First-principles data

r²SCAN+rVV10 predicts that TaTe$_{4}$ (P4/mcc) (remark: metallic, and in good metals electrons carry most of the heat) has a bulk over shear modulus of 1.74, a longitudinal sound speed of 3.11 km/s, a transverse sound speed of 1.77 km/s, a mean sound speed of 1.97 km/s, a Debye temperature of 190 K and a minimum lattice thermal conductivity of 0.39 W/(m K). r²SCAN, quasi-harmonic to first order gives Sr4SnN4 (P-1) a mean linear thermal expansion at 300 K by r2SCAN of 9.6 10⁻⁶/K, a mean linear thermal expansion from 300 to 1000 K by r2SCAN of 10.6 10⁻⁶/K, a mean Grüneisen parameter at 300 K by r2SCAN of 1.12 and a thermal pressure coefficient at 300 K by r2SCAN of 2.07 MPa/K.